Calculated properties

Rb2CrF6 in Fm-3m | r2SCAN+U | highest phonon frequency 671 cm-1 | highest longitudinal phonon frequency at gamma 671 cm-1 | mean phonon frequency 246 cm-1 | Debye temperature of the mean phonon frequency 471 K | widest phonon gap 145 cm-1 | zero point energy 45.7 meV/atom
P-6m2 WC(10-10) contact to F-43m GaAs(100) | r2SCAN+rVV10 with HSE06 band edges (remark: this method failed a lab check: a barrier's change between two metals on one substrate) | electron barrier 1.00 eV | hole barrier 0.302 eV
AgZnBi in C2/m | HISS | density of states within about 0.2 eV of the Fermi level 0.222 states/eV per atom
P63/mmc GaS(0001) on top of Immm Na2PtO2(001) | r2SCAN+rVV10 with HSE06 band edges | valence offset (film less substrate) -1.28 eV | conduction offset (film less substrate) -2.19 eV